Within PBEsol+DMFT, CoSn<sub>4</sub> in P4/nbm (+0.5% biaxial strain in the (001) plane) is found to have an electronic heat capacity coefficient of 5.645 mJ/(mol K²).
Within PBEsol+DMFT, MoSn3S7Se in P3m1 is found to have an electronic heat capacity coefficient of 11.41 mJ/(mol K²).
Nb5Ni in Cmmm (-2% uniaxial strain along [001]) was studied in PBEsol+DMFT, where its electronic heat capacity coefficient equals 17.406 mJ/(mol K²).
Within PBEsol+DMFT, Rh<sub>4</sub>Ag<sub>5</sub> in I4/mmm is found to have an electronic heat capacity coefficient of 42.966 mJ/(mol K²).
A sheet of NiI3 in R-3 (1 layer) was studied in PBEsol+DMFT, where its electronic heat capacity coefficient equals 33.184 mJ/(mol K²).
Within PBEsol+DMFT, Ni2Pd3Au in Cmmm is found to have an electronic heat capacity coefficient of 55.716 mJ/(mol K²).
Ti<sub>4</sub>InN<sub>2</sub>S in P-6m2 (+2.4% biaxial strain in the (11-20) plane) was studied in PBEsol+DMFT, where its electronic heat capacity coefficient equals 12.608 mJ/(mol K²).
WNb3S7Te in Pm (-2.4% biaxial strain in the (001) plane) was studied in PBEsol+DMFT, where its electronic heat capacity coefficient equals 20.46 mJ/(mol K²).
Within PBEsol+DMFT, the (10-10) surface of RuAl6Si2 in P-62m (5.8 Å film) is found to have an electronic heat capacity coefficient of 5.859 mJ/(mol K²).
NbTe<sub>2</sub> in Fmm2 was studied in PBEsol+DMFT, where its electronic heat capacity coefficient equals 9.027 mJ/(mol K²). As measured, NbTe2 (C2/m) has a Sommerfeld coefficient of 3 mJ/(mol K²).
ordered HfTa<sub>0.75</sub>Nb<sub>0.25</sub>N in I4mm was studied in PBEsol+DMFT, where its electronic heat capacity coefficient equals 3.588 mJ/(mol K²).
Ni7Cu in Fm-3m was studied in PBEsol+DMFT, where its electronic heat capacity coefficient equals 139.92 mJ/(mol K²).
D019 Fe<sub>3</sub>Ga was studied in PBEsol+DMFT, where its electronic heat capacity coefficient equals 81.76 mJ/(mol K²).
Within PBEsol+DMFT, the (110) surface of Ta2WMn in Fm-3m (8.8 Å film) is found to have an electronic heat capacity coefficient of 19.096 mJ/(mol K²).
Within PBEsol+DMFT, VWSi2C4 in P3m1 is found to have an electronic heat capacity coefficient of 6.448 mJ/(mol K²).
Within PBEsol+DMFT, AlB2-type CrB<sub>2</sub> is found to have an electronic heat capacity coefficient of 13.209 mJ/(mol K²). Experiment gives it a Sommerfeld coefficient of 13.59 mJ/(mol K²).